| Formula | Space group | Case | Theory | Remark | Result |
|---|---|---|---|---|---|
| tetragonal Ti5CuSb2(101) surface | I4/mcm, No. 140 | Ti-terminated, with Sb beneath | r2SCAN meta-GGA | - | average surface stress (fxx + fyy)/2 (positive in tension) 1.1 N/m |
| Mn8Co2C | Pmmm | - | r2SCAN meta-GGA | - | formation energy 0.00 eV atom⁻¹ |
| amorphous Ni82P13Al5 | - | - | r2SCAN meta-GGA | a learned potential made the glass | density ρ 8.185 g/cm3; ⟨CN⟩ 11.977; bond length (mean) 2.467 Å; formation energy -0.194 eV atom⁻¹ |
| Pb3C2Ge | Imm2 | - | DFT (PBEsol) | - | atomic volume 22.3 A^3/atom |
| monoclinic KHgSbS3(001) surface | C2/c, No. 15 | K-terminated, with Sb beneath, from the bulk band edges | r2SCAN+rVV10 | - | surface IP 4.48 eV |
| cubic YMgRhAg | F-43m, No. 216 | - | r2SCAN meta-GGA | - | formation energy -0.45 eV atom⁻¹ |
| monoclinic Mn4(C2O4)(PO4)2·2H2O | P2_1/c, No. 14 | - | HSE06 hybrid DFT | - | calculated direct band gap 3.71 eV |
| V2Co3Ga | Cmmm | - | r2SCAN meta-GGA | - | free-carrier plasma frequency 1.76 eV; √⟨v_F²⟩ 2.04 ×10⁵ m/s; ρ·λ 37.8 ×10⁻¹⁶ Ω m²; smallest principal plasma frequency 0.70 eV; maximum plasma energy ħω_p 2.14 eV; ρ × λ (best axis) 25.8 ×10⁻¹⁶ Ω m² |
| orthorhombic Ca6Co(CN2)2N3 | P2_12_12, No. 18 | 600 K | r2SCAN meta-GGA | - | third- to second-order force ratio F3/F2 in percent at classical thermal displacements 25; tunnelling contribution as a percentage of thermal conductivity 40 |
| monoclinic CsVOCl4 | C2, No. 5 | - | PET-OMAD-S (machine-learned potential) | - | bulk modulus K 8 GPa |
| Sc2WRu3 | Cmmm | - | r2SCAN meta-GGA | - | atomic volume 15.8 A^3/atom |
| rhombohedral Zr2V3Fe | R-3m, No. 166 | - | r2SCAN meta-GGA | - | formation energy -0.05 eV atom⁻¹ |